Computed values

Task: estimate the r2SCAN+rVV10 result for Mo<sub>2</sub>SSe<sub>3</sub> in No. 6.
Answer: conventional cell volume (6 atoms) 123.6 Å³

Task: estimate the r2SCAN+rVV10 result for Al<sub>2</sub>Te<sub>2</sub>S in No. 14.
Answer: unit-cell volume (20 atoms) 606.2 Å³ and volume per atom 30.31 Å³

Task: estimate the SevenNet-l3i5+D3(BJ) (machine-learned potential) result for magnesium oxide.
Answer: unit-cell volume (Z = 4) 74.32 Å³

Task: estimate the GGA-PBEsol result for Li3Si2 in P4/mbm.
Answer: unit-cell volume 152.7 Å³ and number of formula units Z 2

Q: What does PET-OMat-S (machine-learned potential) give for Ti<sub>2</sub>Ni in No. 140?
A: The cell volume V is 177.3 Å³ and the number of atoms in the cell is 12.

Q: What does CHGNet 0.3.0 (machine-learned potential) give for gallium phosphide in No. 166?
A: The conventional cell volume (hexagonal axes, 12 atoms) is 252.0 Å³ and the volume per atom is 21.00 Å³.

Q: What does r²SCAN give for AgSnSb in No. 216?
A: The unit cell volume (12 atoms) is 315.3 Å³.

Task: estimate the SevenNet-l3i5 (machine-learned potential) result for NaErO<sub>2</sub> in No. 141.
Answer: conventional cell volume 216.2 Å³ and number of atoms in the cell 16

Task: estimate the r2SCANh result for LiBe<sub>2</sub>AlO<sub>4</sub> in No. 166.
Answer: cell volume (hexagonal axes) 177.8 Å³ and number of formula units Z 3

Task: estimate the SG4 result for CaPb<sub>4</sub>S<sub>5</sub> in No. 71.
Answer: unit cell volume (20 atoms) 500.4 Å³ and volume per atom 25.02 Å³

Task: estimate the r²SCAN result for LaAl2 in I41/amd.
Answer: unit cell volume (12 atoms) 308.4 Å³ and volume per atom 25.70 Å³

Task: estimate the r²SCAN result for Pd<sub>5</sub>Cu<sub>2</sub>Zn<sub>2</sub> in No. 8.
Answer: volume of the unit cell (18 atoms) 249.5 Å³

Task: estimate the r2SCAN+D3(BJ) result for InGaSSe in P63mc.
Answer: unit-cell volume (8 atoms) 203.1 Å³

Task: estimate the r²SCAN result for rock-salt ZrN in Fm-3m.
Answer: cell volume 96.59 Å³ and number of atoms in the cell 8

Task: estimate the r²SCAN result for Gd211 in No. 62.
Answer: cell volume V (36 atoms) 508.7 Å³ and volume per atom 14.13 Å³

Q: What does r2SCAN+rVV10 give for Sc<sub>3</sub>Mg<sub>3</sub>In<sub>2</sub> in No. 160?
A: The cell volume (hexagonal axes, 24 atoms) is 526.8 Å³ and the volume per atom is 21.95 Å³.

Task: estimate the EAM (force field) result for Fe<sub>4</sub>Pd<sub>4</sub>Pt<sub>5</sub> in No. 87.
Answer: conventional cell volume 354.0 Å³ and number of atoms in the cell 26

Q: What does r2SCAN+rVV10 give for Na<sub>3</sub>Sc<sub>2</sub>SbTe<sub>6</sub> in No. 12?
A: The unit cell volume is 705.1 Å³ and the number of formula units Z is 2.

Q: What does LDA give for Mg<sub>2</sub>CdSe<sub>2</sub>S in No. 36?
A: The volume of the conventional unit cell (24 atoms) is 604.5 Å³ and the volume per atom is 25.19 Å³.

Task: estimate the r²SCAN result for KBaPb<sub>4</sub> in No. 216.
Answer: volume of the unit cell 849.8 Å³ and number of formula units Z 4

Task: estimate the GGA-PBEsol result for BaRh<sub>2</sub>GeP in No. 107.
Answer: volume of the conventional unit cell 201.2 Å³ and number of atoms in the cell 10

Q: What does r²SCAN give for Bi(SO<sub>4</sub>)F in No. 12?
A: The unit cell volume (Z = 4) is 411.0 Å³.

Q: What does MACE-MPA-0+D3(BJ) (machine-learned potential) give for Zr3GeO8 in Cmmm?
A: The unit-cell volume (Z = 2) is 293.0 Å³.

Q: What does r²SCAN give for Cs<sub>5</sub>VP<sub>2</sub>Cl<sub>2</sub> in No. 84?
A: The cell volume V is 861.0 Å³ and the number of atoms in the cell is 20.

Q: What does r²SCAN give for Ti<sub>5</sub>Ge<sub>3</sub>O in No. 193?
A: The unit cell volume is 253.8 Å³ and the number of atoms in the cell is 18.

Q: What does MACE-MPA-0+D3(BJ) (machine-learned potential) give for Al4TeSeS2Br4 in P1?
A: The unit cell volume is 347.6 Å³ and the number of atoms in the cell is 12.

Task: estimate the PET-OMAD-S (machine-learned potential) result for marcasite-type OsP2 in Pnnm.
Answer: volume of the conventional unit cell (Z = 2) 87.52 Å³

Q: What does r²SCAN give for Sc2Pt2Sn in P3m1?
A: The unit cell volume (10 atoms) is 199.9 Å³.

Q: What does r²SCAN give for KMgBi in P4/nmm?
A: The unit-cell volume is 201.9 Å³, the number of atoms in the cell is 6 and the volume per atom is 33.65 Å³.

Task: estimate the r²SCAN result for CsLuRuH<sub>6</sub> in No. 216.
Answer: unit cell volume 449.5 Å³ and number of atoms in the cell 36

Task: estimate the r²SCAN result for BaCdAsF in No. 129.
Answer: cell volume V 187.6 Å³ and number of atoms in the cell 8

Task: estimate the r²SCAN result for Ca2AuBi in Fm-3m.
Answer: cell volume V 435.0 Å³, number of atoms in the cell 16 and volume per atom 27.19 Å³